DFT results

HBO2 (P41) by DFT-r2SCAN => volume of the unit cell (16 atoms) 110.1 Å³
IrRu (I41/amd) by rev-vdW-DF2 => volume of the unit cell 111.8 Å³, number of atoms in the cell 8
PdPtAgZn (No. 139) by r²SCAN+SOC => volume of the unit cell 240.8 Å³, number of atoms in the cell 16
PbSnBi2 (No. 160) by DFT-PBE => volume of the unit cell (hexagonal axes, Z = 3) 542.6 Å³
rutile HfO2 (P42/mnm) by DFT-r2SCAN => volume of the unit cell 74.38 Å³, number of formula units Z 2
Ag2CoVF7 (No. 74) by PBE+U => volume of the unit cell (Z = 4) 624.8 Å³
Y3Fe2Zn (No. 123) by DFT-HSE06 (remark: doubtful) => volume of the unit cell 138.2 Å³, number of formula units Z 1
GeSe2O6 (P21/c) by DFT-r2SCAN => volume of the unit cell 254.9 Å³, number of formula units Z 2
BaSrMg2Sn2 (No. 164) by DFT-r2SCAN => volume of the unit cell (6 atoms) 193.1 Å³, volume per atom 32.18 Å³
Na2ScO6Cl (No. 148) by DFT (LDA) => volume of the unit cell (hexagonal axes, 30 atoms) 291.8 Å³, volume per atom 9.726 Å³
TaNBrCl (C2/m) by r²SCAN+rVV10 => volume of the unit cell 354.7 Å³, number of atoms in the cell 16
antiperovskite Y3TlC (Pm-3m) by DFT (LDA) => volume of the unit cell 111.1 Å³, number of formula units Z 1, volume per atom 22.21 Å³
Ga2TeS (P63mc) by r²SCAN+D4 => volume of the unit cell 207.9 Å³, number of atoms in the cell 8, volume per atom 25.98 Å³
epsilon-NbN (No. 194) by DFT-PBEsol => volume of the unit cell 84.75 Å³, number of atoms in the cell 8, volume per atom 10.59 Å³
zinc-blende GaAs (F-43m) by AM05 => volume of the unit cell (8 atoms) 185.2 Å³, volume per atom 23.16 Å³
MgSnO2 (No. 129) by rev-vdW-DF2 => volume of the unit cell (8 atoms) 139.3 Å³
Cs2HgCl4 (No. 62) by optB88-vdW => volume of the unit cell (Z = 4) 977.5 Å³, volume per atom 34.91 Å³
CoMo2 (Fmmm) by vdW-DF-cx => volume of the unit cell (12 atoms) 163.6 Å³, volume per atom 13.63 Å³
MnFe2ZnC (No. 123) by DFT-r2SCAN => volume of the unit cell (Z = 1) 57.85 Å³
Na2PtAu3 (No. 166) by DFT-r2SCAN => volume of the unit cell (hexagonal axes) 351.5 Å³, number of atoms in the cell 18
RbLiSe (No. 129) by DFT-PBEsol => volume of the unit cell 154.4 Å³, number of atoms in the cell 6, volume per atom 25.74 Å³
RbK2Cu3P2 (No. 166) by DFT-HSE06 => volume of the unit cell (hexagonal axes, 24 atoms) 586.9 Å³
Co2PdSi2 (No. 127) by DFT-PBEsol => volume of the unit cell (Z = 2) 114.6 Å³
Cu4Zn2SiGeS8 (No. 38) by DFT-r2SCAN => volume of the unit cell 582.3 Å³, number of formula units Z 2